formula, space group, system, method, result
NiTi4S8, C2/m, "(20-1) surface, ending in 4 S over Ti and, on the other side, ending in Ni over 4 S", r2SCAN, averaged surface energy E_surf 0.32 J m-2; average isotropic surface stress (positive = tensile) -0.6 N/m
delta-Ti3Hg, Pm-3m, "(110) surface, ending in TiHg over 2 Ti and, on the other side, ending in 2 Ti over TiHg", r2SCAN, averaged surface energy E_surf 1.99 J m-2; average isotropic surface stress (positive = tensile) 1.3 N/m
CaAuSi(101) surface, Imm2, "outermost layer a half-occupied layer of Ca, subsurface Ca and 2 Si and, on the other side, outermost layer a half-occupied layer of Ca, subsurface 2 Au", r2SCAN, averaged surface energy E_surf 1.19 J m-2; average isotropic surface stress (positive = tensile) 0.1 N/m
ordered Mg0.25Cd0.75O(210) surface, P-43m, "outermost layer a half-occupied layer of Cd, subsurface O, Mg (out of MgCd) and O and, on the other side, outermost layer Cd (out of MgCd), subsurface O, a half-occupied layer of Cd and O", r2SCAN, averaged surface energy E_surf 1.34 J m-2; position of filled surface states above the valence band edge 0.22 eV; average isotropic surface stress (positive = tensile) -0.5 N/m
Cr2AlC MAX phase(0001) surface, P63/mmc, "outermost layer Al, subsurface Cr and, on the other side, outermost layer Cr, subsurface C", r2SCAN, averaged surface energy E_surf 2.44 J m-2; average isotropic surface stress (positive = tensile) 0.6 N/m
ScV2Al20(111) surface, Fd-3m, "outermost layer 3 Al, subsurface VAl3 and, on the other side, outermost layer Sc, subsurface 3 Al", r2SCAN, averaged surface energy E_surf 1.06 J m-2; average isotropic surface stress (positive = tensile) 2.4 N/m
YBi12O20, I23, "(111) surface, ending in O (out of Bi3O7) over 3 O and, on the other side, ending in Bi3O6 (out of Bi3O7) over 3 O", r2SCAN, averaged surface energy E_surf 0.35 J m-2
MgGa2SnAs4(101) surface, I-42m, "outermost layer a half-occupied layer of As, subsurface Mg and, on the other side, outermost layer a half-occupied layer of As, subsurface Ga, As and Sn", r2SCAN+rVV10, averaged surface energy E_surf 1.01 J m-2; average isotropic surface stress (positive = tensile) 1.2 N/m
Al7BN8(021) surface, Cm, "outermost layer Al3BN4, subsurface Al4N3 and, on the other side, outermost layer N, subsurface Al4N3", r2SCAN, averaged surface energy E_surf 2.03 J m-2; position of filled surface states above the valence band edge 0.97 eV; onset of empty surface states below the bulk CB edge 1.34 eV; average isotropic surface stress (positive = tensile) -1.6 N/m
Au2O3, Fdd2, "(111) surface, ending in O over Au", r2SCAN, averaged surface energy E_surf 0.89 J m-2; position of filled surface states above the valence band edge 0.33 eV; onset of empty surface states below the bulk CB edge 0.83 eV; average isotropic surface stress (positive = tensile) -0.2 N/m
Mg3BiSb(01-11) surface, P3m1, "outermost layer Bi, subsurface Mg and, on the other side, outermost layer Sb, subsurface Mg", r2SCAN+rVV10, averaged surface energy E_surf 0.64 J m-2; average isotropic surface stress (positive = tensile) -0.1 N/m
Cu2BS3(110) surface, Cc, "outermost layer Cu, subsurface S and Cu and, on the other side, outermost layer CuS, subsurface CuS and S", r2SCAN, averaged surface energy E_surf 0.63 J m-2; average isotropic surface stress (positive = tensile) 0.3 N/m
SnSi2O6(100) surface, C2/c, "outermost layer 2 O, subsurface Si and, on the other side, outermost layer O, subsurface Sn", r2SCAN, averaged surface energy E_surf 1.00 J m-2; position of filled surface states above the valence band edge 0.61 eV; onset of empty surface states below the bulk CB edge 0.32 eV; average isotropic surface stress (positive = tensile) 0.9 N/m
Mn3Nb(PO4)6, R3, "(01-12) surface, ending in 2 O (out of 3 O) over O and, on the other side, ending in O (out of 3 O) over O", r2SCAN, averaged surface energy E_surf 0.68 J m-2; average isotropic surface stress (positive = tensile) 0.8 N/m
RuIn3, P42/mnm, "(100) surface, ending in 2 In over RuIn2 and, on the other side, ending in RuIn2 over RuIn2", r2SCAN, averaged surface energy E_surf 1.31 J m-2; average isotropic surface stress (positive = tensile) 1.1 N/m
Ca3Bi2O7(201) surface, Cmc21, "outermost layer a half-occupied layer of Bi, subsurface Bi and 2 O and, on the other side, outermost layer a half-occupied layer of Bi, subsurface Ca", r2SCAN, averaged surface energy E_surf 0.82 J m-2; average isotropic surface stress (positive = tensile) 1.2 N/m